DFT results

Se2S (P2_1)
functional: GLLB-SC
remark: doubtful
average electron effective mass: 0.76 m0

Sr2ZrPt4Ga3 (P-4m2)
functional: r2SCAN
C11: 108 GPa
C12: 67.2 GPa
C13: 97.9 GPa
C33: 162 GPa
C44: 42.6 GPa
C66: 6.5 GPa